Computed values

Calculations on rhombohedral ordered Hf0.25Zr0.75Co2 (space group R3m, no. 160) with r2SCAN yield a magnetisation of 0.57 T and a spin polarisation at Fermi level of 27 %.
Calculations on Li4PaNp3Te8 (space group R-3m) with r2SCAN+rVV10 yield a magnetisation of 0.35 T and a spin polarisation at Fermi level of 100 %.